Computed values

Cu3I3PtTe2 (P-3m1) by r²SCAN+rVV10 => conventional cell volume (18 atoms) 485.8 Å³
Ag3Co(CN)6 (P-31m) by r²SCAN => unit cell volume 284.5 Å³, number of atoms in the cell 16
LaLuS3 (Pnma) by r²SCAN => cell volume V (20 atoms) 465.6 Å³, volume per atom 23.28 Å³
F13Fe7Li5O3 (P1) by r²SCAN+U => unit cell volume (28 atoms) 318.9 Å³, volume per atom 11.39 Å³
InPd (P213) by PBEsol => volume of the unit cell (8 atoms) 140.0 Å³
Br6IrLi2 (P-31m) by rVV10 => unit cell volume (Z = 1) 224.1 Å³, volume per atom 24.90 Å³
ordered Si0.5Ge0.25Sn0.25 (P3m1) by PBE => unit cell volume (4 atoms) 99.49 Å³
MoPtNiAl3 (Amm2) by PET-OMat-S (machine-learned potential) => volume of the conventional unit cell (12 atoms) 168.5 Å³, volume per atom 14.04 Å³
PbSe3Ti (Amm2) by PBE => unit cell volume (10 atoms) 281.2 Å³
PdPt5V2 (Pbam) by r²SCAN => unit cell volume (Z = 2) 236.2 Å³
CdSe (cadmium selenide) (P42/mnm) by HSE06 => unit-cell volume 244.0 Å³, number of formula units Z 4, volume per atom 30.50 Å³
PtSi (platinum silicide) (F-43m) by r²SCAN => unit cell volume (8 atoms) 156.6 Å³
DyCoO3 (dysprosium cobaltite) (Pnma) by r²SCAN+U => conventional cell volume (Z = 4) 204.0 Å³
GeY (P21/m) by PET-OMat-S (machine-learned potential) => conventional cell volume 91.85 Å³, number of atoms in the cell 4
FeZn (P4/mmm) by PBE => unit-cell volume (2 atoms) 25.34 Å³
CrS (F-43m) by r²SCAN => cell volume (Z = 4) 162.8 Å³